Crystal	Space group	Functional	Result
Mo3Rh2Pt	P-6m2, no. 187	r2SCAN	unit-cell volume (6 atoms) 88.61 Å³; volume per atom 14.77 Å³
Ag3Bi2SbSe6	P-3m1	PET-MAD-S 1.6 (machine-learned potential)	unit-cell volume 294.8 Å³; number of formula units Z 1; volume per atom 24.57 Å³
CdZnTe2	P3m1, no. 156	PET-MAD-S 1.6 (machine-learned potential)	unit-cell volume 127.0 Å³; number of atoms in the cell 4
Lu2O3 (lutetium oxide)	P-4m2, no. 115	PBEsol	unit-cell volume 72.17 Å³; number of formula units Z 1
LiCu3	Pm-3m	PBE	unit-cell volume (Z = 1) 48.82 Å³
GeSn2Te3	C2/m, no. 12	PBEsol	unit-cell volume 350.6 Å³; number of formula units Z 2
InGaBi2S2	Cm, no. 8	r2SCAN+D3(BJ)	unit-cell volume 343.0 Å³; number of atoms in the cell 12
Cd4Zn2SeSTe4	C2, no. 5	r2SCAN	unit-cell volume (Z = 2) 721.5 Å³; volume per atom 30.06 Å³